r2SCAN with HSE06 band edges predicts that chromium at the tin position in BeSnAsP in No. 24 (remark: further charges may be stable) has a N_unpaired (q = 0) of 2 and a N_unpaired (q = -1) of 3.

vdW-DF-cx gives half-Heusler MnIrSn a Mn spin moment of 3.44 Bohr magnetons.

dielectric-dependent PBE0 gives amorphous Hf0.7Al0.3O1.85 on monolayer WSe2 (remark: a learned potential made the glass; this method failed its lab check) a theoretical E_g (insulator) of 6.377 eV.

r2SCAN gives ZrRh in No. 62 a σ_abs/V for a small spherical nanoparticle in water at λ = 400–700 nm of 11 μm²/μm³ and a σ_abs/V for a small spherical nanoparticle in water at λ = 700–1350 nm of 4.9 μm²/μm³.

r2SCAN with HSE06 band edges predicts that antimony at the germanium position in TiGeO4 in No. 65 (remark: further charges may be stable) has an ε(0/+) − E_v of 2.78 eV.

Meep, on r2SCAN+U with the gap of HSE06 gives orthorhombic Gd2TiO5 (gap: HSE06, wavelength: 229, period: 92, width: 28, height: 138) an ER of the wire-grid polarizer (WGP) at 229 nm of 4.1 dB and a pass-axis transmittance of the wire grid at 229 nm of 86 %.

r2SCAN+U gives NaVF4 in No. 14 (T = 300 K) a κ_L along a of 1.5 W m⁻¹ K⁻¹, a κ_lat (b axis) of 2.0 W m⁻¹ K⁻¹ and a κ_L along c of 2.3 W m⁻¹ K⁻¹.

r2SCAN+rVV10 gives GeW2S6 in Pm a crystallographic density D_x of 5.84 g/cm³, an energy relative to the most stable decomposition products of 45 meV/atom and a cohesion energy of 5.07 eV per atom.

r2SCAN gives Mn5Pd15B in P4/mmm a net magnetization of 1.1 μB per atom.

r2SCAN predicts that NbV2Ga4 in I4/mmm has a largest local spin moment inside an integration sphere of 1.51 Bohr magnetons.

r2SCAN predicts that CsAs3O8 in No. 15 (T = 600 K) has a 50% thermal conductivity accumulation frequency at 100 nm grain size of 106 cm-1 and a 90% thermal conductivity accumulation frequency at 100 nm grain size of 405 cm-1.

r2SCAN gives Mg3RhAl3Si2 in No. 189 a volume of 17 Å³ per atom.

r2SCAN predicts that AlOsO4 in No. 109 has an average spin moment per Os atom including induced moments of 2.45 Bohr magnetons.

vdW-DF-cx gives CdCrF6 in No. 148 (same cell size and shape as ZnCrF6) an average DOS within approximately ±0.2 eV of the Fermi level of 0.803 states/eV per atom, a spin polarization near E_F of 100 % and a largest on-site spin moment of 1.812 Bohr magnetons.

r2SCAN predicts that Y4Hf3O12 in No. 2 has a heat of formation of -3.9 eV per atom.

HSE06 predicts that the selenium self-interstitial in Mg3HgSe4 in No. 31 has an ε(0/2+) − E_v of 0.59 eV and an E_c − ε(0/2+) of 1.98 eV.